crystal; symmetry; functional; hole effective mass (harmonic mean over directions) [m_e]; G_VRH [GPa]; aggregate Young's modulus Y (VRH) [GPa]; νH; longitudinal wave velocity of the polycrystalline aggregate [km/s]
Cu2ZnTiS2Se2; Fmm2; DFT (r2SCAN); 0.964; 21.55; 59.09; 0.371; 4.718